According to DFT-PBEsol, GaAl2Sb3 (gallium aluminum antimonide) (space group I-4m2, No. 119) has a cell volume (Z = 2) of 349.3 Å³.
According to DFT-r2SCAN, Zr2IrAl3 intermetallic (space group P63/mmc, No. 194) has a cell volume (Z = 2) of 204.4 Å³ and a volume per atom of 17.03 Å³.
At the MACE-MPA-0 (machine-learned potential) level, CaAl4O7 (calcium aluminum oxide) (space group C2/c, No. 15) shows a cell volume (Z = 4) of 615.7 Å³.
At the DFT-r2SCAN level, ScAgGe2 (space group P4/nmm) shows a cell volume of 144.8 Å³, a number of formula units Z of 2 and a volume per atom of 18.10 Å³.
At the DFT-r2SCAN level, FeCo4 intermetallic (space group I4/m, No. 87) shows a cell volume of 111.4 Å³, a number of atoms in the cell of 10 and a volume per atom of 11.14 Å³.
At the DFT-PBE level, Nb3V2N5 (space group C2/m) (remark: not the ground state) shows a cell volume (Z = 2) of 201.5 Å³.
According to DFT-PBEsol, Ba4Bi3HgO12 (barium bismuth mercury oxide) (space group R-3c, No. 167) has a cell volume (hexagonal axes, 120 atoms) of 1907 Å³ and a volume per atom of 15.89 Å³.
At the DFT-PBEsol level, IrSi2 (space group Fm-3m) shows a cell volume (Z = 4) of 183.3 Å³.
According to revPBE+D3, LiF (space group Fm-3m) has a cell volume (8 atoms) of 64.16 Å³.
According to DFT-PBE, Y3Al11 (space group Immm) has a cell volume of 547.4 Å³ and a number of formula units Z of 2.
According to DFT-PBEsol, δ-NbN has a cell volume (Z = 4) of 83.86 Å³.
According to DFT-r2SCAN, Rb3PuV2O8 (rubidium plutonium vanadium oxide) (space group P-3m1, No. 164) has a cell volume (14 atoms) of 251.4 Å³.
At the DFT (LDA) level, Li2HgSnSeTe3 (space group Cm, No. 8) shows a cell volume of 468.0 Å³, a number of atoms in the cell of 16 and a volume per atom of 29.25 Å³.
According to DFT-r2SCAN, MgPt2Ru2IrO12 (space group Cmmm, No. 65) has a cell volume of 382.7 Å³ and a number of formula units Z of 2.
According to DFT-r2SCAN, Zr7N8 (zirconium nitride) (space group P-1, No. 2) has a cell volume (15 atoms) of 189.8 Å³.
According to DFT-r2SCAN, TaCoGe (tantalum cobalt germanide) (space group Pnma, No. 62) has a cell volume of 165.5 Å³, a number of atoms in the cell of 12 and a volume per atom of 13.79 Å³.
According to DFT-PBEsol, Al2AsP (space group P-4m2, No. 115) has a cell volume of 86.49 Å³, a number of atoms in the cell of 4 and a volume per atom of 21.62 Å³.
At the DFT-PBEsol level, Ca2Pt2Pd2P3 (calcium platinum palladium phosphide) (space group I-4m2, No. 119) shows a cell volume (Z = 2) of 314.8 Å³.
At the DFT-HSE06 level, CaMnF6 (calcium manganese fluoride) (space group P312, No. 149) shows a cell volume of 111.1 Å³ and a number of formula units Z of 1.
According to DFT-r2SCAN, Mn5Ge (manganese germanide) (space group P-62m, No. 189) has a cell volume (6 atoms) of 65.27 Å³.
According to PET-MAD-S 1.6+D3(BJ) (machine-learned potential), AgCuGa2TeS3 (space group Cm, No. 8) has a cell volume of 343.9 Å³ and a number of atoms in the cell of 16.
According to BEEF-vdW, KBe4As3 (potassium beryllium arsenide) (space group P4/mmm, No. 123) has a cell volume (8 atoms) of 142.4 Å³.
According to PET-OMAD-S (machine-learned potential), Na2PbCl4 (sodium lead chloride) (space group Cmmm, No. 65) has a cell volume of 379.6 Å³ and a number of atoms in the cell of 14.
According to DFT-r2SCAN, In2Au4SbAs (space group I4/mmm, No. 139) has a cell volume of 353.9 Å³ and a number of formula units Z of 2.
At the DFT-PBE level, MnCoSn2O6 (manganese cobalt tin oxide) (space group R3, No. 146) (remark: not the ground state) shows a cell volume (hexagonal axes, 30 atoms) of 358.1 Å³ and a volume per atom of 11.94 Å³.
At the DFT-HSE06 level, Ga5O6(BO3) (space group Cmc21, No. 36) shows a cell volume of 735.0 Å³ and a number of atoms in the cell of 60.
According to DFT-PBEsol, In5NP2As2 (space group R3m, No. 160) has a cell volume (hexagonal axes) of 731.6 Å³ and a number of atoms in the cell of 30.
According to TM, LiTiPt2 intermetallic (space group P4/mmm, No. 123) has a cell volume (Z = 1) of 56.46 Å³.
At the DFT-PBEsol level, Sr2CuPd intermetallic (space group Cm, No. 8) shows a cell volume of 247.5 Å³ and a number of formula units Z of 2.
According to DFT-r2SCAN, LiSrWN3 (space group Pna21) has a cell volume of 385.9 Å³ and a number of atoms in the cell of 24.
According to r²SCAN+U, MgFe2F6 (magnesium iron fluoride) (space group C2/m, No. 12) has a cell volume (Z = 4) of 424.8 Å³.
According to DFT-r2SCAN, Pt2Zn (space group P63/mmc) has a cell volume of 88.51 Å³ and a number of atoms in the cell of 6.